Simulation summary

r²SCAN predicts that monoclinic ThLaB2C2 in P2/m, #10 has a cell volume V of 192.7 Å³ and a number of atoms in the cell of 12.

r²SCAN predicts that tetragonal InPt4La2Si3 in P-4m2, #115 has a volume of the conventional unit cell of 193.3 Å³, a number of atoms in the cell of 10 and a volume per atom of 19.33 Å³.

GGA-PBEsol gives TbMnSb2 in P4/nmm a unit cell volume (Z = 2) of 178.7 Å³.

r²SCAN gives tetragonal Zn3AuCdRh in I4/mmm, #139 a unit-cell volume (24 atoms) of 368.8 Å³.